With r2SCAN, we obtain for SrLaO2Br (space group No. 63) a mean Bader basin volume (Sr) of 19.0 Å³, a mean Bader basin volume (La) of 22.1 Å³, a mean Bader basin volume (O) of 15.6 Å³ and a mean Bader basin volume (Br) of 41.9 Å³. With r²SCAN+rVV10, we obtain for Cs2LaInCl6 (space group No. 14) a volume of 36 Å³/atom. With r2SCAN, we obtain for Ba2ZnAs2 (space group No. 72) a formation energy of -1.2 eV/atom. With r²SCAN with HSE06 band edges, we obtain for Si on Ga's site in Ga2GeO5 (space group Cmcm) a transition level above valence band (+1/0) of 4.53 eV and a transition level below conduction band (+1/0) of 0.02 eV. Calculations on VO2 (space group Pnma) with r²SCAN+U (remark: without LO-TO splitting) yield a highest zone-center phonon frequency of 928 cm-1. As measured, VO2 (low-temperature phase, P21/c) has a highest zone-centre phonon of 710 cm⁻¹ (infrared-active, E perpendicular to a_m, infrared spectroscopy). With r2SCAN, we obtain for Sn diffusion via vacancies in SnO2 (rutile, charge state -4) (remark: In 72 sites r2SCAN's value is 3.32 eV, so it may not be converged with the cell's size; not checked against measurements) a migration barrier (one hop, over the second shortest distance, 3.73 Å) of 2.96 eV. With PBEsol, we obtain for LaZrCo2Si2 (space group No. 164) (biaxially strained by -3% in the (0001) plane, cell otherwise fixed) a lowest optical phonon at the zone centre (negative if imaginary) of 65.98 cm⁻¹. With r2SCAN, we obtain for V2Pd9Al (space group P4/mmm) a shear modulus of 74.0 GPa, a Young's modulus of 196 GPa, a Poisson ratio of 0.32, a density of 10.4 g/cm³, a hydrostatic bulk modulus of 184 GPa and a universal anisotropy index of 1.0. Calculations on holes in monoclinic Cu2GeS3 (space group Cc) with HSE06 with spin–orbit coupling yield a highest power factor over relaxation time (with a coefficient of at least 100 microvolt per K, 300 K) of 13 ×10¹⁰ W/(m K² s). With r2SCAN, we obtain for WRh2Ir (space group Ama2) a shear modulus of 168 GPa, a Young's modulus of 432 GPa, a Poisson ratio of 0.29, a density of 17 g/cm³, a hydrostatic bulk modulus of 336 GPa and a universal anisotropy index of 0.07. With r2SCAN, we obtain for YZr2NiCu2Al3 (space group Amm2) a field gradient Vzz (Y) of -4.03 ×10²¹ V/m², a field gradient's asymmetry (Y) of 0.86, a field gradient Vzz (Zr) of -5.05 ×10²¹ V/m², a field gradient's asymmetry (Zr) of 0.57, a quadrupole coupling size (Zr) of 21.5 MHz and a highest NQR line (Zr) of 6.11 MHz. Calculations on PtAgRu6 (space group No. 10) with r2SCAN yield an elastic Debye temperature of 450.4 K. With r2SCAN, we obtain for La2Co3NiP4 (space group No. 115) a formation energy of -1.0 eV/atom. With r2SCAN, we obtain for V12Fe3Ni (space group No. 47) a formation energy of -0.1 eV/atom. Calculations on Ba2NAt (space group No. 166) with r²SCAN+rVV10 yield an energy above hull of 0.0 meV/atom, a density of 6.41 g/cm³ and a formation energy with spin-orbit coupling of -1.141 eV/atom. With r2SCAN, we obtain for RuAuAl2 (space group No. 65) a unscreened plasma energy of free electrons of 5.89 eV, a least unscreened plasma energy over polarisations of 4.75 eV, a lowest plasmon of 20.30 eV, a plasmonic quality −ε1/ε2 at 633 nm of 0.36, a sunlight absorbed by an opaque piece of 43 % and a daylight through a 10 nm film of 45 %.